{"compound": "VLiRb2Cl6", "space_group": "C2/m, #12", "method": "r2SCAN+U", "energy of formation [eV per atom]": -1.96}
{"compound": "NbLiO3", "space_group": "C2/c, #15", "method": "r2SCAN", "energy of formation [eV per atom]": -2.74, "measured": "NbLiO3 (R3c): formation enthalpy -1338 kJ/mol"}
{"compound": "CuAu2Sb", "space_group": "P4/mmm, #123", "method": "MS0", "energy of formation [eV per atom]": 0.05}
{"compound": "NbAgF6", "space_group": "P-31c, #163", "method": "r2SCAN", "energy of formation [eV per atom]": -2.85}
{"compound": "Zn3HgS2Se2", "space_group": "R3m", "method": "SevenNet-0 (machine-learned potential)", "energy of formation [eV per atom]": -0.58}
{"compound": "FeF2", "space_group": "Pbcn", "method": "r2SCAN+U", "energy of formation [eV per atom]": -2.51, "measured": "FeF2 (rutile, P42/mnm): formation enthalpy -168 kcal/mol"}
{"compound": "BaAg2GeSe2S2", "space_group": "C2", "method": "r2SCAN+rVV10", "energy of formation [eV per atom]": -0.88}
{"compound": "Rh2Sc7Se2", "space_group": "Imm2, #44", "method": "r2SCAN", "energy of formation [eV per atom]": -1.09}
{"compound": "Tl6OSe2", "space_group": "P-3m1, #164", "method": "HSE06", "energy of formation [eV per atom]": -0.40}
{"compound": "Fe2MnTi3N", "space_group": "Fd-3m, #227", "method": "r2SCAN", "energy of formation [eV per atom]": -0.68}
{"compound": "Au7Ni", "space_group": "Fm-3m, #225", "method": "OFR2", "energy of formation [eV per atom]": 0.06}
{"compound": "WNi4CoFe2", "space_group": "P4/mmm, #123", "system": "2/2 SL", "method": "GAM", "energy of formation [eV per atom]": 0.07}